Computed values

Ge2Y2Te5 (space group No. 164); PET-OMat-S (machine-learned potential); volume of the unit cell (9 atoms): 296.4 Å³; volume per atom: 32.93 Å³
HgSn4Se5 (space group No. 12); MACE-MPA-0 (machine-learned potential); volume of the unit cell: 537.6 Å³; number of formula units Z: 2
ZrHfCN (space group No. 160); PET-OMat-S (machine-learned potential); volume of the unit cell (hexagonal axes, Z = 3): 148.4 Å³; volume per atom: 12.37 Å³
In3Al4P4As3 (space group R3m); PET-OMat-S (machine-learned potential); volume of the unit cell (hexagonal axes): 1021 Å³; number of atoms in the cell: 42
Al4Cu15Ge (space group No. 123); r²SCAN; volume of the unit cell: 242.6 Å³; number of formula units Z: 1
SnAt2 (space group No. 164); r²SCAN; volume of the unit cell (3 atoms): 136.0 Å³
Zn2BeS3 (space group No. 156); LDA; volume of the unit cell: 101.8 Å³; number of atoms in the cell: 6; volume per atom: 16.96 Å³
Re2O7 (space group P212121); PBEsol; volume of the unit cell (Z = 8): 1093 Å³
ZnFe2MnN (space group No. 123); HSE06; volume of the unit cell: 59.57 Å³; number of atoms in the cell: 5; volume per atom: 11.91 Å³
Zr2Ni2GeSb (space group I-42d); r²SCAN; volume of the unit cell (Z = 4): 429.8 Å³
WSi (space group P213); r²SCAN; volume of the unit cell (8 atoms): 114.8 Å³
alpha-InCuSe2; LDA; volume of the unit cell: 379.4 Å³; number of atoms in the cell: 16
PbRu2Th2 (space group No. 127); r²SCAN; volume of the unit cell (Z = 2): 228.1 Å³; volume per atom: 22.81 Å³
CrPbRb2Br6 (space group No. 2); r²SCAN+rVV10; volume of the unit cell: 644.4 Å³; number of formula units Z: 2
Ti5Si3C (space group No. 193); r²SCAN; volume of the unit cell (18 atoms): 247.9 Å³; volume per atom: 13.77 Å³
Zn4La4SiGe3 (space group No. 5); SG4; volume of the unit cell: 529.9 Å³; number of atoms in the cell: 24
ZrI2Cl (space group Amm2); HSE06+D3; volume of the unit cell (Z = 4): 610.5 Å³; volume per atom: 38.16 Å³
Al6Cr8Th3LuC6 (space group No. 8); r²SCAN; volume of the unit cell (Z = 2): 699.4 Å³
Zn3LaSi (space group No. 42); r²SCAN; volume of the unit cell (20 atoms): 374.8 Å³; volume per atom: 18.74 Å³
rhombohedral GeSe (space group No. 160); r²SCAN+rVV10; volume of the unit cell (hexagonal axes, Z = 3): 137.8 Å³
ZnCdHg6Te8 (space group Pm); Stillinger-Weber (force field); volume of the unit cell: 528.4 Å³; number of formula units Z: 1
GaScO3 (space group No. 161); AM05; volume of the unit cell (hexagonal axes): 322.1 Å³; number of atoms in the cell: 30
HfCu2SSe2 (space group No. 12); PBEsol; volume of the unit cell: 467.3 Å³; number of atoms in the cell: 24
VNbC (space group No. 156); vdW-DF-cx; volume of the unit cell: 37.12 Å³; number of atoms in the cell: 3
LaBaNSe (space group No. 29); PET-OMat-S (machine-learned potential); volume of the unit cell (16 atoms): 493.7 Å³
Pb2Si3C3Sn2 (space group No. 160); LDA; volume of the unit cell (hexagonal axes): 531.0 Å³; number of atoms in the cell: 30
CdH2O2 (space group P-3m1); optB88-vdW; volume of the unit cell: 51.35 Å³; number of formula units Z: 1
VSr3AsO8 (space group No. 160); rev-vdW-DF2; volume of the unit cell (hexagonal axes, Z = 3): 551.1 Å³
cubic ZrSrO3; CHGNet 0.3.0 (machine-learned potential); volume of the unit cell (5 atoms): 73.98 Å³; volume per atom: 14.80 Å³
GaAu2Mn (space group No. 47); MACE-MPA-0 (machine-learned potential) (remark: doubtful: it relaxed to a cell whose proportions differ from the given one's by over 8%); volume of the unit cell: 67.78 Å³; number of atoms in the cell: 4; volume per atom: 16.94 Å³
rhombohedral NbKO3; PBEsol; volume of the unit cell (hexagonal axes): 192.3 Å³; number of formula units Z: 3; volume per atom: 12.82 Å³
Al2CO (space group No. 46); SevenNet-l3i5+D3(BJ) (machine-learned potential); volume of the unit cell: 362.8 Å³; number of formula units Z: 8